Calculated properties

Formula	Symmetry	System	Functional	Remark	VBM depth below vacuum [eV]
La3ONSe2	C2/m	(001) surface, ending in Se over La, from the bulk band edges	DFT-r2SCAN	-	5.52
hexagonal Ho(OH)₃	-	(10-10)-oriented surface, O termination above 2 H, from the bulk band edges	DFT-r2SCAN	4f levels left out	5.78